Computed values

rhombohedral SmOCl in No. 166 was studied in r2SCAN+rVV10, where its shear modulus G equals 22 GPa and its elastic modulus equals 56 GPa. Within r²SCAN, monoclinic Mn3FeO7(OH) in No. 8 is found to have a shear modulus G of 130 GPa and an elastic modulus of 322 GPa. Within r²SCAN, cubic Nb12SnGe3 in No. 202 is found to have a shear modulus G of 57 GPa and an elastic modulus of 154 GPa. tetragonal Sc2Pd2Pb in No. 127 was studied in r²SCAN, where its shear modulus G equals 34 GPa and its elastic modulus equals 91 GPa. Within GGA-PBE, orthorhombic TiMoBC in No. 63 is found to have a shear modulus G of 177 GPa and an elastic modulus of 435 GPa. Within r²SCAN, rhombohedral Li4ZnP2 in No. 160 is found to have a shear modulus G of 45 GPa and an elastic modulus of 105 GPa. Within r²SCAN, monoclinic LiS4 in No. 5 is found to have a shear modulus G of 4.7 GPa and an elastic modulus of 12 GPa. Within GGA-PBE, B2 HfRu in No. 221 is found to have a shear modulus G of 98 GPa and an elastic modulus of 253 GPa. Within GGA-PBE, Mg5B14 in P6/mmm is found to have a shear modulus G of 132 GPa and an elastic modulus of 312 GPa. Within r²SCAN, half-Heusler LiMgBi is found to have a shear modulus G of 25.4 GPa and an elastic modulus of 61 GPa. tetragonal IrAuCd2H2 in No. 123 was studied in r²SCAN, where its shear modulus G equals 27 GPa and its elastic modulus equals 76 GPa. orthorhombic Au2HgP2 in No. 63 was studied in r²SCAN, where its shear modulus G equals 28 GPa and its elastic modulus equals 74 GPa. Within r²SCAN, tetragonal ScV2Al4 in No. 139 is found to have a shear modulus G of 92 GPa and an elastic modulus of 222 GPa. tetragonal ThPa4P5 in No. 87 was studied in r²SCAN, where its shear modulus G equals 66 GPa and its elastic modulus equals 169 GPa. Within r²SCAN, Ba2CdPb in Fm-3m is found to have a shear modulus G of 17.5 GPa and an elastic modulus of 43 GPa. cubic NiPd3Al4 in No. 229 was studied in GGA-PBE, where its shear modulus G equals 49.7 GPa and its elastic modulus equals 135 GPa. tetragonal YNi4B4 in No. 137 was studied in r²SCAN, where its shear modulus G equals 67.3 GPa and its elastic modulus equals 183 GPa. Within r2SCAN+U, rhombohedral CeNiF6 in No. 148 is found to have a shear modulus G of 18.6 GPa and an elastic modulus of 38 GPa. Within r²SCAN, trigonal ZrAl4C4 in No. 164 is found to have a shear modulus G of 131.6 GPa and an elastic modulus of 319 GPa. orthorhombic LuCd3 in No. 63 was studied in r²SCAN, where its shear modulus G equals 31.8 GPa and its elastic modulus equals 82 GPa. trigonal VWC in No. 156 was studied in r²SCAN, where its shear modulus G equals 169 GPa and its elastic modulus equals 424 GPa. Within r2SCAN+rVV10, tetragonal Cs2Hg3Te4 in No. 132 (ISPIN = 1) is found to have a shear modulus G of 9.3 GPa and an elastic modulus of 24.2 GPa. cubic Mn2VGa in No. 225 was studied in r²SCAN, where its shear modulus G equals 67 GPa and its elastic modulus equals 165 GPa. orthorhombic ScMnB2 in No. 62 was studied in r²SCAN, where its shear modulus G equals 140.2 GPa and its elastic modulus equals 321 GPa.